| Compound | Symmetry | Case | Functional | Minimum optical phonon frequency ω_min at the Γ point (imaginary modes negative) [cm⁻¹] |
|---|---|---|---|---|
| HgZn5S4Te2 | R3 | +4.5% shear strain between [11-20] and [0001] | Stillinger-Weber (force field) | 70.90 |